Within r²SCAN, monoclinic YFeAl$_{11}$ [C2/m, No. 12] is found to have an energy above hull of 59 meV/atom, a cohesive energy of 3.88 eV/atom, a states at Fermi level of 0.39 per eV per atom, an unenhanced Sommerfeld coefficient of 12.0 mJ/(mol K²) and a density of 3.44 g/cm³. Within r²SCAN, ZnAm6Si2S14 [P3] is found to have an energy above hull of 15 meV/atom, a cohesive energy of 4.44 eV/atom, a states at Fermi level of 0.43 per eV per atom, an unenhanced Sommerfeld coefficient of 23.2 mJ/(mol K²), a density of 6.74 g/cm³ and a formation energy with spin-orbit coupling of -1.614 eV/atom.